DFT results

[DFT-r2SCAN] β-TiCu4: ρ = 8.13 g/cm³, ΔE vs. competing phases = -12 meV/atom, atomisation energy per atom = 4.14 eV per atom, N(EF) = 0.46 per eV per atom
[DFT-r2SCAN] chalcopyrite copper aluminium diselenide (I-42d): ρ = 4.77 g/cm³, ΔE vs. competing phases = -44 meV/atom, atomisation energy per atom = 3.89 eV per atom; vs experimental value: density = 4.7 g/cm³ (chalcopyrite)
[rev-vdW-DF2] TiGeO3 (R-3): ρ = 3.94 g/cm³, ΔE vs. competing phases = 43 meV/atom
[DFT-r2SCAN] monoclinic cupric perrhenate (C2/m): ρ = 5.41 g/cm³, ΔE vs. competing phases = -67 meV/atom, atomisation energy per atom = 5.34 eV per atom
[DFT-r2SCAN] MoPt2-type VPt2 (Immm): ρ = 16.79 g/cm³, ΔE vs. competing phases = -40 meV/atom, atomisation energy per atom = 5.96 eV per atom, N(EF) = 0.55 per eV per atom
[r2SCAN+rVV10] AgAlSnTe4 (I-4): ρ = 5.51 g/cm³, ΔE vs. competing phases = 10 meV/atom, atomisation energy per atom = 3.22 eV per atom
[DFT-r2SCAN] tetragonal zinc platinocyanide (P42/mcm): ρ = 3.13 g/cm³, ΔE vs. competing phases = 225 meV/atom, atomisation energy per atom = 5.58 eV per atom
[r2SCAN+rVV10] tetragonal Cs3HgH4Cl (I4/mcm): ρ = 4.26 g/cm³, atomisation energy per atom = 2.18 eV per atom
[r2SCAN+rVV10] CaGeP2S6 (P21): ρ = 2.78 g/cm³, atomisation energy per atom = 3.95 eV per atom
[DFT-PBE] CuAuI4 (P2/c): ρ = 5.32 g/cm³, ΔE vs. competing phases = 4 meV/atom, atomisation energy per atom = 2.06 eV per atom, N(EF) = 0.19 per eV per atom
[DFT-PBE] Li5Cu2C12 (P-6m2): ρ = 2.44 g/cm³, ΔE vs. competing phases = 45 meV/atom, atomisation energy per atom = 5.73 eV per atom, N(EF) = 0.22 per eV per atom
[DFT-r2SCAN] trigonal NiCoSe2 (P-3m1): ρ = 6.89 g/cm³, ΔE vs. competing phases = 65 meV/atom, atomisation energy per atom = 3.87 eV per atom
[DFT-r2SCAN] cubic AuPbBi (F-43m): ρ = 11.84 g/cm³, atomisation energy per atom = 2.88 eV per atom, N(EF) = 0.339 per eV per atom
[DFT-r2SCAN] tetragonal dimagnesium nickel tetrahydride (I-42m): ρ = 2.68 g/cm³, ΔE vs. competing phases = 41 meV/atom, atomisation energy per atom = 2.74 eV per atom; vs experimental value: Mg2NiH4 (C2/c): density = 2.72 g/cm³
[DFT-r2SCAN] hexagonal HfCo3BeB (P6/mmm): ρ = 9.86 g/cm³, ΔE vs. competing phases = 18 meV/atom, atomisation energy per atom = 5.47 eV per atom, N(EF) = 0.40 per eV per atom
[r2SCAN+rVV10] beta-vanadia (P21/m): ρ = 3.87 g/cm³, atomisation energy per atom = 5.94 eV per atom; vs experimental value: V2O5 (Pmmn): cohesive energy = 5.6292 eV per atom (0 K); V2O5 (shcherbinaite, Pmmn): density = 3.36 g/cm³ (synthetic)
[DFT-PBE] monoclinic Cs2BaEuCl6 (P21/c): ρ = 3.32 g/cm³, ΔE vs. competing phases = 7 meV/atom, atomisation energy per atom = 3.71 eV per atom
[r2SCAN+rVV10] orthorhombic Cu2ThSe4 (Cccm): ρ = 7.10 g/cm³, ΔE vs. competing phases = 125 meV/atom, atomisation energy per atom = 4.50 eV per atom, N(EF) = 0.48 per eV per atom
[DFT-r2SCAN] orthorhombic RaTaAsO5 (Pnma): ρ = 7.00 g/cm³, ΔE vs. competing phases = 69 meV/atom, atomisation energy per atom = 5.91 eV per atom
[optB86b-vdW] Na4PdSe3 (Immm): ρ = 3.96 g/cm³, ΔE vs. competing phases = 69 meV/atom
[r2SCAN+rVV10] orthorhombic Ag2CdSiO4 (Pna21): ρ = 6.36 g/cm³, ΔE vs. competing phases = 47 meV/atom, atomisation energy per atom = 4.50 eV per atom
[DFT-r2SCAN] LaRh2P2 (P4/nmm): ρ = 7.96 g/cm³, ΔE vs. competing phases = 2 meV/atom, atomisation energy per atom = 5.55 eV per atom, N(EF) = 0.51 per eV per atom
[DFT-r2SCAN] orthorhombic lutetium orthotantalate (P21212): ρ = 9.24 g/cm³, atomisation energy per atom = 7.33 eV per atom; vs experimental value: LuTaO4 (phase not stated): density = 9.75 g/cm³
[r2SCAN+rVV10] orthorhombic TlHfO2F (Pnma): ρ = 9.34 g/cm³, ΔE vs. competing phases = 46 meV/atom, atomisation energy per atom = 6.15 eV per atom
[DFT-r2SCAN] Na9Li16Lu6Ir5 (P4/mmm): ρ = 4.49 g/cm³, ΔE vs. competing phases = 29 meV/atom, atomisation energy per atom = 2.96 eV per atom, N(EF) = 0.44 per eV per atom
[DFT-r2SCAN] rhombohedral Th2SnPo (R-3m): ρ = 9.66 g/cm³, ΔE vs. competing phases = 38 meV/atom, atomisation energy per atom = 5.10 eV per atom, N(EF) = 0.62 per eV per atom
[DFT-r2SCAN] tetragonal Lu7Y2Cu6 (I4/mmm): ρ = 9.18 g/cm³, ΔE vs. competing phases = 25 meV/atom, atomisation energy per atom = 4.33 eV per atom, N(EF) = 0.68 per eV per atom
[r2SCAN+rVV10] CsGaTe2 (I4/mcm): ρ = 5.21 g/cm³, ΔE vs. competing phases = 34 meV/atom, atomisation energy per atom = 3.07 eV per atom
[r2SCAN+rVV10] CsI (Fm-3m): ρ = 3.82 g/cm³, atomisation energy per atom = 2.88 eV per atom; vs experimental value: CsI (Pm-3m): density = 4.5155 g/cm³ (single crystal, 295 K), cohesive energy = 2.68 eV per atom
[DFT-r2SCAN] hexagonal ThRu3B2 (P6/mmm): ρ = 11.41 g/cm³, ΔE vs. competing phases = 18 meV/atom, atomisation energy per atom = 6.75 eV per atom, N(EF) = 0.64 per eV per atom
[DFT-r2SCAN] orthorhombic Be2GaPTe2 (Imm2), spin-restricted: ρ = 4.75 g/cm³, atomisation energy per atom = 3.53 eV per atom
[DFT-r2SCAN] RbBaGdH6 (Imm2): ρ = 3.96 g/cm³, ΔE vs. competing phases = 114 meV/atom, atomisation energy per atom = 2.77 eV per atom